Computed values

formula & symmetry & system & method & remark & result \\
\hline
CdP2 & Pna21 & - & a photodiode's simulation (drift-diffusion, with HSE06's gap and carriers and r2SCAN+rVV10's spectrum) & for evenly absorbed light, since the calculation absorbs none & photodetector bandwidth 25.55 GHz; saturation photocurrent density 11957.9 A/cm² \\
Ag$_{2}$Ba$_{2}$Se$_{3}$ & C2/m, #12 & - & a photodiode's simulation (drift-diffusion, with HSE06's gap and carriers and r2SCAN+rVV10's spectrum) & for evenly absorbed light, since the calculation absorbs none & photodetector bandwidth 1.952 GHz; saturation photocurrent density 501.4 A/cm² \\
TlTeI$_{3}$ & P1, #1 & - & a photodiode's simulation (drift-diffusion, with HSE06's gap and AMSET on r2SCAN's bands) & - & photodetector bandwidth 0.06 GHz; bandwidth × quantum efficiency 0.06 GHz; saturation photocurrent density 4.8 A/cm²; quantum efficiency η at λ = 355 nm 100 % \\
GaS & R$\bar{3}$m, #166 & - & a photodiode's simulation (drift-diffusion, with HSE06's gap and AMSET on r2SCAN's bands) & for evenly absorbed light, since the calculation absorbs none & photodetector bandwidth 23.53 GHz; saturation photocurrent density 5650.8 A/cm² \\
anti-PbCl2-type Cs$_{2}$Se & - & wavelength: 230, thickness: 2000, diameter: 80, bias: 5, gap: HSE06, bands: semilocal & a photodiode's simulation (drift-diffusion, with HSE06's gap and AMSET on r2SCAN's bands) & - & photodetector bandwidth 1.82 GHz; quantum efficiency η at λ = 230 nm 100 %; bandwidth × quantum efficiency 1.82 GHz; saturation photocurrent density 106.4 A/cm² \\
rosiaite-type CaSb$_{2}$O$_{6}$ & - & wavelength: 193, thickness: 2000, diameter: 80, bias: 5, gap: HSE06, bands: semilocal & a photodiode's simulation (drift-diffusion, with HSE06's gap and AMSET on r2SCAN's bands) & - & photodetector bandwidth 5.37 GHz; quantum efficiency η at λ = 193 nm 100 %; bandwidth × quantum efficiency 5.37 GHz; saturation photocurrent density 375.8 A/cm² \\